DFT results

orthorhombic NbTmSr₂O₆ [Imm2]
functional: r2SCAN meta-GGA
density ρ: 6.23 g/cc
energy above the lowest-energy combination of other phases: 52 meV atom⁻¹

KBa4PbGe2 [I4/mcm]
functional: r2SCAN meta-GGA
formation energy from the elements: -0.6 eV/atom